First-principles data

When antisite Bi on the Zn sublattice in Bi$_{2}$ZnZrO$_{6}$ (No. 146) (in the growth that favours it most) is calculated with r2SCAN with HSE06 band edges (remark: further charges may be stable), the formation energy at the VBM for charge state +1 is -1.98 eV, the formation energy at the VBM for charge state 0 is 1.45 eV and the formation energy at the VBM for charge state -1 is 4.33 eV. When an O interstitial in yttrium orthovanadate (No. 63) (in the growth that favours it most) is calculated with r2SCAN with HSE06 band edges, the formation energy at the VBM for charge state +2 is -0.01 eV, the formation energy at the VBM for charge state +1 is 0.73 eV, the formation energy at the VBM for charge state 0 is 2.28 eV, the formation energy at the VBM for charge state -1 is 5.12 eV and the formation energy at the VBM for charge state -2 is 8.24 eV. We ran r2SCAN+rVV10 with HSE06 band edges on Li at the Cd position in CdZn$_{4}$Te$_{4}$S (No. 44) (in the growth that favours it most) and found that its formation energy at the VBM for charge state 0 is 0.68 eV and its formation energy at the VBM for charge state -1 is 0.73 eV. We ran r2SCAN with HSE06 band edges on an O interstitial in rutile titania (No. 136) (in the growth that favours it most) (remark: further charges may be stable) and found that its formation energy at the VBM for charge state 0 is 3.24 eV and its formation energy at the VBM for charge state -2 is 6.72 eV. When antisite Si on the Cu sublattice in Cu$_{2}$SiSeS$_{2}$ (No. 44) (in the growth that favours it most) is calculated with r2SCAN with HSE06 band edges (remark: further charges may be stable), the formation energy at the VBM for charge state +3 is 2.02 eV, the formation energy at the VBM for charge state +2 is 2.16 eV, the formation energy at the VBM for charge state +1 is 2.27 eV, the formation energy at the VBM for charge state 0 is 3.30 eV, the formation energy at the VBM for charge state -1 is 4.38 eV and the formation energy at the VBM for charge state -2 is 6.42 eV. When antisite Cu on the Y sublattice in Y$_{3}$CuO$_{6}$ (No. 2) (site 2i at 0.39 0.47 0.73, in equilibrium with the phases into which the crystal would decompose) is calculated with r2SCAN with HSE06 band edges (remark: further charges may be stable), the formation energy at the VBM for charge state -1 is 2.91 eV. When C at the Ge position in Ca$_{3}$Ge$_{4}$ (No. 176) (site 2d at 2/3 1/3 0.25, in the growth that favours it most) is calculated with r2SCAN with HSE06 band edges, the formation energy at the VBM for charge state 0 is 2.30 eV and the formation energy at the VBM for charge state -2 is 3.94 eV. We ran r2SCAN with HSE06 band edges on La on Sr's site in Sr2VN3 (C2/c) (site 8f at 0.25 0.11 0.42, in the growth that favours it most) (remark: further charges may be stable) and found that its formation energy at the VBM for charge state +1 is -2.44 eV and its formation energy at the VBM for charge state 0 is 0.06 eV. We ran r2SCAN+rVV10 with HSE06 band edges on a Mg-on-Si antisite defect (Mg_Si) in Ag2MgSiTe4 (I-42m) (at the allowed chemical potentials that minimize its formation energy) and found that its formation energy at the VBM for charge state 0 is 1.66 eV, its formation energy at the VBM for charge state -1 is 1.84 eV and its formation energy at the VBM for charge state -2 is 2.35 eV. When N on O's site in Ag6SiO4(SeO4) (I41/amd) (site 16h at 0 0.06 0.82, in equilibrium with the phases into which the crystal would decompose) is calculated with r2SCAN with HSE06 band edges, the formation energy at the VBM for charge state -1 is 5.26 eV. When Ni at the In position in wurtzite indium(III) antimonide (No. 186) (in the growth that favours it most) is calculated with r2SCAN+rVV10 with HSE06 band edges (remark: further charges may be stable), the formation energy at the VBM for charge state +1 is 2.14 eV, the formation energy at the VBM for charge state 0 is 1.82 eV, the formation energy at the VBM for charge state -1 is 1.89 eV, the formation energy at the VBM for charge state -2 is 2.51 eV and the formation energy at the VBM for charge state -3 is 3.58 eV. When K at the Ba position in benitoite-type BaSi$_{4}$O$_{9}$ (in the growth that favours it most) is calculated with r2SCAN with HSE06 band edges (remark: further charges may be stable), the formation energy at the VBM for charge state +1 is 2.46 eV, the formation energy at the VBM for charge state 0 is 1.52 eV and the formation energy at the VBM for charge state -1 is 2.81 eV. When O at the F position in LiSeF$_{5}$ (No. 9) (site 4a at 0.33 0.48 0.3, in the growth that favours it most) is calculated with r2SCAN with HSE06 band edges, the formation energy at the VBM for charge state 0 is 0.81 eV and the formation energy at the VBM for charge state -1 is 4.23 eV. We ran r2SCAN with HSE06 band edges on Ga at the Ge position in Ge(SeO$_{3}$)$_{2}$ (No. 205) (in the growth that favours it most) and found that its formation energy at the VBM for charge state +1 is 1.30 eV, its formation energy at the VBM for charge state 0 is 1.61 eV and its formation energy at the VBM for charge state -1 is 2.78 eV. When antisite Cu on the Sb sublattice in AgCu$_{2}$SbS$_{4}$ (No. 121) (in the growth that favours it most) is calculated with r2SCAN with HSE06 band edges (remark: further charges may be stable), the formation energy at the VBM for charge state -2 is 2.05 eV and the formation energy at the VBM for charge state -3 is 3.26 eV. We ran r2SCAN with HSE06 band edges on La on Ba's site in Ba2BN2F (Pnma) (site 4c at 0.03 0.25 0.17, in the growth that favours it most) and found that its formation energy at the VBM for charge state +1 is -2.42 eV. We ran r2SCAN with HSE06 band edges on antisite Se on the Si sublattice in Cu$_{2}$SiSe$_{3}$ (No. 9) (in the growth that favours it most) and found that its formation energy at the VBM for charge state -2 is 4.59 eV. When antisite Sb on the Bi sublattice in orthorhombic BiSbSe$_{3}$ (No. 62) (in the growth that favours it most) is calculated with r2SCAN+rVV10 with HSE06 band edges (remark: further charges may be stable), the formation energy at the VBM for charge state +2 is -0.49 eV, the formation energy at the VBM for charge state 0 is -0.02 eV and the formation energy at the VBM for charge state -2 is 2.79 eV. We ran r2SCAN with HSE06 band edges on F on S's site in Cu2MgSiS4 (I-42m) (in the growth that favours it most) and found that its formation energy at the VBM for charge state +1 is 0.80 eV and its formation energy at the VBM for charge state -1 is 4.20 eV. When N on Te's site in Sc2Te3 (Fddd) (site 16e at 0.38 0.12 0.12, in the growth that favours it most) is calculated with r2SCAN+rVV10 with HSE06 band edges, the formation energy at the VBM for charge state 0 is 1.77 eV and the formation energy at the VBM for charge state -1 is 1.78 eV. When antisite Sb on the Cd sublattice in chalcopyrite CdSiSb$_{2}$ (in the growth that favours it most) is calculated with r2SCAN+rVV10 with HSE06 band edges (remark: further charges may be stable), the formation energy at the VBM for charge state +2 is 1.20 eV, the formation energy at the VBM for charge state +1 is 1.24 eV, the formation energy at the VBM for charge state 0 is 1.93 eV, the formation energy at the VBM for charge state -1 is 2.43 eV, the formation energy at the VBM for charge state -2 is 3.62 eV and the formation energy at the VBM for charge state -3 is 4.70 eV. We ran r2SCAN+rVV10 with HSE06 band edges on Al at the Mg position in Mg$_{3}$Te$_{2}$Se (No. 9) (site 4a at 0.01 0.24 0.52, in the growth that favours it most) and found that its formation energy at the VBM for charge state +1 is -1.56 eV and its formation energy at the VBM for charge state -1 is 4.13 eV. We ran r2SCAN with HSE06 band edges on Cl on O's site in PrBO3 (Pnma) (site 4c at 0.1 0.25 0.57, in the growth that favours it most) and found that its formation energy at the VBM for charge state +1 is -1.39 eV, its formation energy at the VBM for charge state 0 is 3.43 eV and its formation energy at the VBM for charge state -1 is 7.40 eV. When O at the F position in yttrium fluoroselenide (No. 11) (site 2e at 0.55 0.25 0.04, in the growth that favours it most) is calculated with r2SCAN with HSE06 band edges, the formation energy at the VBM for charge state 0 is 1.38 eV and the formation energy at the VBM for charge state -1 is 1.42 eV. We ran r2SCAN with HSE06 band edges on Al vacancy in Al2CS (I-42d) (in the growth that favours it most) (remark: further charges may be stable) and found that its formation energy at the VBM for charge state +3 is 2.40 eV, its formation energy at the VBM for charge state +2 is 2.82 eV, its formation energy at the VBM for charge state +1 is 3.83 eV, its formation energy at the VBM for charge state 0 is 5.91 eV, its formation energy at the VBM for charge state -1 is 6.22 eV and its formation energy at the VBM for charge state -2 is 8.93 eV. We ran r2SCAN with HSE06 band edges on P at the Si position in β-silicon triboride (site 8i at 0.23 0.25 0.56, in the growth that favours it most) (remark: further charges may be stable) and found that its formation energy at the VBM for charge state +1 is 0.15 eV and its formation energy at the VBM for charge state 0 is 1.74 eV. We ran r2SCAN with HSE06 band edges on N on O's site in BiInO3 (Pna21) (site 4a at 0.05 0.61 0.46, in the growth that favours it most) and found that its formation energy at the VBM for charge state 0 is 3.48 eV and its formation energy at the VBM for charge state -1 is 4.62 eV. When C on As's site in AgIn2AsS2 (I-4m2) (in the growth that favours it most) is calculated with r2SCAN+rVV10 with HSE06 band edges, the formation energy at the VBM for charge state 0 is 3.28 eV and the formation energy at the VBM for charge state -1 is 3.33 eV. We ran r2SCAN with HSE06 band edges on Tb at the Ba position in BaGa$_{2}$Si$_{2}$O$_{8}$ (No. 15) (in the growth that favours it most) and found that its formation energy at the VBM for charge state -1 is 7.72 eV. When Si on N's site in C12H16CaK2N12O16 (C2/m) (site 8j at 0.1 0.27 0.59, in equilibrium with the phases into which the crystal would decompose) is calculated with r2SCAN+rVV10 with HSE06 band edges (remark: further charges may be stable), the formation energy at the VBM for charge state +2 is 4.43 eV, the formation energy at the VBM for charge state +1 is 5.66 eV, the formation energy at the VBM for charge state 0 is 9.20 eV and the formation energy at the VBM for charge state -1 is 12.94 eV. We ran r2SCAN with HSE06 band edges on a Ti interstitial in Zr$_{5}$Ti$_{7}$O$_{24}$ (No. 7) (in the growth that favours it most) and found that its formation energy at the VBM for charge state +4 is -13.06 eV, its formation energy at the VBM for charge state +3 is -9.53 eV, its formation energy at the VBM for charge state +2 is -5.93 eV and its formation energy at the VBM for charge state +1 is -1.95 eV. We ran r2SCAN with HSE06 band edges on F at the O position in monoclinic barium disilicate (site 8f at 0.23 0.01 0.91, in the growth that favours it most) and found that its formation energy at the VBM for charge state +1 is -3.35 eV, its formation energy at the VBM for charge state 0 is 2.15 eV and its formation energy at the VBM for charge state -1 is 6.55 eV.